Compound, Symmetry, Case, Theory, Remark, Result
a-Si42.86N57.14, -, "Ca_Si, site-averaged", r2SCAN, the same calculation in HSE06 failed its lab check in oxides; a learned potential made the glass, transition level above valence band (0/-1) 0.73 eV; transition level above valence band (-1/-2) 0.77 eV; transition level above valence band (0/-2) 0.75 eV
Mg2OSe, Pmmn, "Al on Mg's site, site 2b at 0.25 0.75 0.45", HSE06, further charges may be stable, transition level above valence band (+1/0) 3.55 eV; transition level below conduction band (+1/0) 0.02 eV
skutterudite Co2Ge3Te3, R-3, "Sb on Te's site, site 18f at 0.05 0.6 0.6", r²SCAN with HSE06 band edges, further charges may be stable, transition level above valence band (+1/-1) 0.01 eV; transition level below conduction band (+1/-1) 1.09 eV
calcium magnesium metasilicate, C2/c, V_Mg, HSE06, -, transition level above valence band (-1/-2) 2.09 eV; transition level below conduction band (-1/-2) 4.41 eV
CuCaSF, P4/nmm, V_S, HSE06, -, transition level above valence band (+2/+1) 0.45 eV; transition level below conduction band (+2/+1) 2.44 eV; transition level above valence band (+1/0) 0.53 eV; transition level below conduction band (+1/0) 2.37 eV; transition level above valence band (0/-1) 2.83 eV; transition level below conduction band (0/-1) 0.07 eV
C8H8Cu2N8, P2_1/c, "V_C, 4e site (0.44, 0.56, 0.8)", r²SCAN+rVV10 with HSE06 band edges, -, transition level above valence band (0/-1) 2.13 eV; transition level below conduction band (0/-1) 1.96 eV
monoclinic CaGe2O5, -, "Mn_Ge, 4e site (0, 0.69, 0.25)", HSE06, -, transition level above valence band (+1/0) 1.75 eV; transition level below conduction band (+1/0) 2.88 eV; transition level above valence band (0/-1) 2.41 eV; transition level below conduction band (0/-1) 2.22 eV; transition level above valence band (-1/-2) 3.65 eV; transition level below conduction band (-1/-2) 0.97 eV
Ga27As26N, P1, As_i, r²SCAN with HSE06 band edges, -, transition level above valence band (+1/0) 0.08 eV; transition level below conduction band (+1/0) 0.99 eV
Cu3AgO2, R-3m, N_O, HSE06, further charges may be stable, transition level above valence band (0/-1) 0.64 eV; transition level below conduction band (0/-1) 1.31 eV
GeAsS, Pnna, H_i, r²SCAN+rVV10 with HSE06 band edges, -, transition level above valence band (+1/-1) 1.76 eV; transition level below conduction band (+1/-1) 0.83 eV
orthorhombic Ba2SiO4, Pnma, interstitial O, DD-RSH-CAM, -, transition level above valence band (+1/0) 2.23 eV; transition level below conduction band (+1/0) 5.98 eV; transition level above valence band (0/-2) 4.32 eV; transition level below conduction band (0/-2) 3.89 eV
Nb2SiTe4, P21/c, "As on Te's site, site 4e at 0.38 0.52 0.62", r²SCAN+rVV10 with HSE06 band edges, -, transition level above valence band (0/-1) 0.09 eV; transition level below conduction band (0/-1) 0.29 eV
ZnAlAsS, R3m, N on S's site, r²SCAN with HSE06 band edges, -, transition level above valence band (0/-1) 0.08 eV; transition level below conduction band (0/-1) 2.19 eV
4H-silicon carbide, -, "Sc_C, Wyckoff position 2b at (1/3, 2/3, 0.44)", r²SCAN with HSE06 band edges, further charges may be stable, transition level above valence band (+3/+2) 0.62 eV; transition level below conduction band (+3/+2) 2.52 eV; transition level above valence band (+2/+1) 1.10 eV; transition level below conduction band (+2/+1) 2.04 eV; transition level below conduction band (+1/0) 0.56 eV
Hf2TiS6, C2/m, "Cl on S's site, site 4i at 0.37 0 0.98", HSE06, further charges may be stable, transition level above valence band (+1/0) 0.93 eV; transition level below conduction band (+1/0) 0.37 eV
Li8N2Te, I41md, C on N's site, HSE06, -, transition level above valence band (+1/0) 0.67 eV; transition level below conduction band (+1/0) 2.72 eV; transition level above valence band (0/-1) 1.82 eV; transition level below conduction band (0/-1) 1.57 eV
CdAl4Sb4S, R3m, "C on Sb's site, site 3a at 0 0 0.74", DD-RSH-CAM, -, transition level above valence band (0/-1) 0.05 eV; transition level below conduction band (0/-1) 1.40 eV
MgCu2O4, I4_1/a, C_O, r²SCAN with HSE06 band edges, further charges may be stable, transition level above valence band (+3/+1) 1.15 eV; transition level below conduction band (+3/+1) 0.97 eV
Sr2ZnWO6, P21/c, Nb on W's site, HSE06, "The perfect crystal gains by a distortion that a defect or a carrier set off in another calculation, so it is probably unstable at 0 K, and these numbers are for the undistorted form", transition level above valence band (+1/-1) 0.93 eV; transition level below conduction band (+1/-1) 3.65 eV
α-Al2O3, R-3c, F on O's site next to a vacancy of O, r2SCAN, F_O–v_O(-2) has rearranged away from the named sites; at or just beyond a band edge in HSE06, transition level above valence band (-2/-3) 7.48 eV
olivine-type Mg2SiS4, -, "Si_S, Wyckoff 8d, x = 0.17, y = 0.52, z = 0.25", r²SCAN with HSE06 band edges, further charges may be stable, transition level above valence band (0/-1) 2.49 eV; transition level below conduction band (0/-1) 1.54 eV; transition level above valence band (-1/-2) 3.46 eV; transition level below conduction band (-1/-2) 0.57 eV
KSi2P3, C2/c, "K vacancy, site 8f at 0.08 0.19 0.07", r²SCAN with HSE06 band edges, further charges may be stable, transition level above valence band (0/-1) 0.35 eV; transition level below conduction band (0/-1) 1.33 eV
Ag2La2O2TeSe, P4mm, "V_La, 1a position with (x, y, z) = (0, 0, 0.36)", r²SCAN with HSE06 band edges, -, transition level above valence band (0/-1) 0.03 eV; transition level below conduction band (0/-1) 2.02 eV; transition level above valence band (-1/-2) 0.10 eV; transition level below conduction band (-1/-2) 1.95 eV; transition level above valence band (-2/-3) 0.22 eV; transition level below conduction band (-2/-3) 1.83 eV
Sr2Ti3O8, C2/m, "Nb on Ti's site, site 4h at 0 0.27 0.5", HSE06, further charges may be stable, transition level above valence band (+1/0) 3.74 eV; transition level below conduction band (+1/0) 0.75 eV